DFT results

HZO (Pc), silicon dopant on a hafnium site adjacent to a tantalum dopant on a hafnium site, modeled as an ordered alloy; HSE06 (remark: some electrons of Si_Hf–Ta_Hf(-4) may be the host's own; Si_Hf–Ta_Hf(-4) may not be converged); net spin magnetic moment ms at defect charge -4: 1 μB
a-Zn–W–In–O (30.5 at.% Zn, 8.2 at.% W, 2.5 at.% In and 58.8 at.% O); r²SCAN+rVV10 (remark: a learned potential made the glass; this method failed its lab check; its conductivities tend to be low); thermal conductivity at 300 K from Allen-Feldman theory: 0.595 W/(m·K); α(300 K): 0.244 mm²/s
a-SiC:H (36 at.% Si, 52 at.% C and 12 at.% H, density 2.365 g/cm³); r²SCAN+rVV10 (remark: a learned potential made the glass); specific heat capacity in the harmonic approximation at 500 K: 1.12 J g⁻¹ K⁻¹; specific heat capacity in the harmonic approximation at 600 K: 1.20 J g⁻¹ K⁻¹
InAlW2O8 (P-3m1); r²SCAN+U (remark: has imaginary modes); wavenumber of the most imaginary phonon mode: -37 cm^-1; phonon cut-off frequency ν_max: 1043 cm^-1
β-Al0.75Ga1.25O3/β-Al0.5Ga1.5O3 on β-Al0.75Ga1.25O3(001); a dielectric-dependent hybrid+SOC; conduction band step from β-Al0.75Ga1.25O3 to β-Al0.5Ga1.5O3: -0.237 eV; calculated energy gap of β-Al0.75Ga1.25O3: 5.937 eV; calculated energy gap of β-Al0.5Ga1.5O3: 5.611 eV
SnAg6Mg8 (R-3); r²SCAN; volume-normalized absorption cross section of a small nanosphere in water (400–700 nm): 17 μm²/μm³; volume-normalized absorption cross section of a small nanosphere in water (700–1350 nm): 3.8 μm²/μm³
Pd2CoFeP2 (P-4m2); r²SCAN; B0: 192 GPa
AgZn(SO4)2 (C2/m); r²SCAN; O 2p PDOS per atom integrated over occupied states: 4.9; oxygen 2p band centre (filled states only, valence band top at zero): -3.67 eV